Formula; Space group; Method; Remark; Result
pyrite-type SiN2; -; non-SCC DFTB (tight binding); -; volume of the conventional unit cell (Z = 4) 105.4 Å³
TaCoNiCu; Pmmm; HSE12; doubtful: a missing or small moment may come from starting with too little spin, or none; volume of the conventional unit cell (Z = 1) 49.03 Å³
Zr2H; Pn-3m; GGA-PBEsol; -; volume of the conventional unit cell (6 atoms) 97.02 Å³
Mn2FeCo9; P4/mmm; GGA-PBE; -; volume of the conventional unit cell (Z = 1) 133.9 Å³
Y2Sc3S6; C2/m; r2SCAN+rVV10; -; volume of the conventional unit cell (22 atoms) 450.1 Å³
AuGaO2; P63/mmc; GGA-PBEsol; -; volume of the conventional unit cell (Z = 2) 95.66 Å³
TaNbSe3; P21/m; GGA-PBE; -; "volume of the conventional unit cell 205.1 Å³; number of atoms in the cell 10; volume per atom 20.51 Å³"
L21 MgNi2Sn; -; PET-OMat-S (machine-learned potential); -; "volume of the conventional unit cell 234.3 Å³; number of atoms in the cell 16; volume per atom 14.65 Å³"
CsNa2ScCl6; R3; LDA; -; volume of the conventional unit cell (hexagonal axes, 30 atoms) 765.8 Å³
In2GaAlSe6; R3; SevenNet-0 (machine-learned potential); -; "volume of the conventional unit cell (hexagonal axes) 726.1 Å³; number of formula units Z 3; volume per atom 24.20 Å³"
ScAl2Ga2N5; R3m; r²SCAN; -; "volume of the conventional unit cell (hexagonal axes, 30 atoms) 347.4 Å³; volume per atom 11.58 Å³"
Cd8Al; I4/mmm; HSE; -; volume of the conventional unit cell (18 atoms) 392.1 Å³
orthorhombic LaGaO3; Pnma; r²SCAN; -; volume of the conventional unit cell (20 atoms) 236.4 Å³
rock-salt CdS; Fm-3m; SevenNet-l3i5+D3(BJ) (machine-learned potential); -; volume of the conventional unit cell (Z = 4) 160.2 Å³
Li8Na4Hg3Pb; Pm-3m; GGA-PBEsol; -; volume of the conventional unit cell (Z = 1) 323.0 Å³
GaBAs2; R3m; r²SCAN; -; "volume of the conventional unit cell (hexagonal axes) 217.5 Å³; number of atoms in the cell 12"
WSi; P213; MS1; -; "volume of the conventional unit cell 113.9 Å³; number of atoms in the cell 8; volume per atom 14.24 Å³"
MoReS4; Cm; r2SCAN+D3(BJ); -; volume of the conventional unit cell (12 atoms) 212.8 Å³
MoSbBi; C2/m; rev-vdW-DF2; doubtful: it relaxed to a cell whose proportions differ from the given one's by over 8%; "volume of the conventional unit cell 301.2 Å³; number of formula units Z 4; volume per atom 25.10 Å³"
Pm29CdN29S; P4/m; r²SCAN; -; volume of the conventional unit cell (60 atoms) 1003 Å³
MnPt3; P63/mmc; r²SCAN; -; "volume of the conventional unit cell 120.5 Å³; number of formula units Z 2; volume per atom 15.06 Å³"
LuScIn4S8; C2/m; GGA-PBEsol; -; "volume of the conventional unit cell 655.6 Å³; number of formula units Z 2"
ZnSiN2; P-6m2; rev-vdW-DF2; -; "volume of the conventional unit cell 46.91 Å³; number of formula units Z 1; volume per atom 11.73 Å³"
wurtzite AlAs; P63mc; LDA; -; "volume of the conventional unit cell 89.16 Å³; number of atoms in the cell 4"